Computed values

We ran HISS on a (100) film of ScGeO (about 7 Å thick (on the ordered crystal's own axes)) and found that its E_vac − EF is 4.05 eV.